DFT results

Task: estimate the r2SCAN result for tetragonal CsMg4Al8P3Te12 [I-4].
Answer: cell volume (56 atoms) 1720 Å³

Task: estimate the SevenNet-l3i5 (machine-learned potential) result for NiGe [Pm-3m].
Answer: cell volume V (Z = 1) 25.78 Å³

Task: estimate the PET-OMat-S (machine-learned potential) result for DyAgTe2 [P-421m].
Answer: unit-cell volume (Z = 2) 238.3 Å³

Q: What does r2SCAN give for FePS [P21/c]?
A: The unit cell volume (Z = 4) is 157.9 Å³.

Q: What does r2SCAN give for cubic Tc2AlSi [Fm-3m]?
A: The unit cell volume is 211.5 Å³ and the number of formula units Z is 4.

Q: What does PET-OMAD-S+D3(BJ) (machine-learned potential) give for monoclinic ordered Hf0.6Zr0.4SSe [Cm]?
A: The unit-cell volume (30 atoms) is 644.9 Å³ and the volume per atom is 21.50 Å³.

Task: estimate the r2SCAN result for stannite Cu2CdSnS4 [I-42m].
Answer: unit-cell volume (Z = 2) 339.0 Å³

Task: estimate the PBEsol result for In2Ga4O9 [P-3c1].
Answer: unit cell volume 320.1 Å³ and number of atoms in the cell 30

Task: estimate the r2SCAN result for α-Rb2Te [Pnma].
Answer: volume of the unit cell 559.4 Å³, number of atoms in the cell 12 and volume per atom 46.62 Å³

Q: What does r2SCAN give for monoclinic KNi2P2 [C2/m]?
A: The unit cell volume is 189.0 Å³ and the number of formula units Z is 2.

Task: estimate the HSE12s result for rhombohedral Nb3Ru4In [R-3m].
Answer: unit cell volume (hexagonal axes, Z = 3) 372.1 Å³

Task: estimate the PBEsol result for monoclinic Na2Ti2O5 [C2/m].
Answer: unit cell volume (Z = 2) 243.0 Å³